First-principles data

trigonal Pb2Bi2Se5 (P-3m1), p-type transport
functional: r²SCAN + spin-orbit coupling
remark: The undoped crystal's own electrons and holes change the coefficient by 10 μV/K or more up to 10¹⁸ per cm³ at 300 K, up to 10¹⁹ at 600 K and up to 10²⁰ at 900 K, and the second set's often at heavier doping and lower temperature too. Those values hang on the gap, and on giving electrons and holes the same relaxation time. r2SCAN usually makes a gap too narrow. HSE06 gives these bands a gap of 0.30 eV
maximum power factor divided by relaxation time at 300 K: 25 ×10¹⁰ W/(m K² s)

tetragonal BaZn2Al6 (P4/mmm)
functional: r²SCAN
Ba 5p orbital occupancy per atom: 5.9
occupied Ba 5p band center relative to the Fermi level: -13.60 eV
Zn 3d orbital occupancy per atom: 10
occupied Zn 3d band center relative to the Fermi level: -7.71 eV
Al 3p orbital occupancy per atom: 2.3
occupied Al 3p band center relative to the Fermi level: -3.91 eV